DFT results

crystal & space group & method & result \\
\hline
ZnNb2 & I4/mcm, no. 140 & PET-OMat-S (machine-learned potential) & unit cell volume (Z = 4) 205.6 Å³; volume per atom 17.14 Å³ \\
Mo2Ta3 & Fmmm, no. 69 & TPSS & unit cell volume 338.9 Å³; number of formula units Z 4 \\
GaFe3N & Cmcm, no. 63 & r²SCAN & unit cell volume 222.8 Å³; number of formula units Z 4; volume per atom 11.14 Å³ \\
Ag2Ir4MoTi & P-4m2, no. 115 & SevenNet-0 (machine-learned potential) & unit cell volume 123.0 Å³; number of atoms in the cell 8; volume per atom 15.37 Å³ \\
V2Ti3Si3 & P63/mcm, no. 193 & r²SCAN & unit cell volume 228.6 Å³; number of formula units Z 2 \\
ZrTiO4 & I41/a & PBE & unit cell volume (24 atoms) 263.7 Å³ \\
MgGeN2 & P21/c & PBE & unit cell volume 204.6 Å³; number of atoms in the cell 16; volume per atom 12.79 Å³ \\
Cs3AgTe & P63/m & r²SCAN & unit cell volume 491.9 Å³; number of formula units Z 2 \\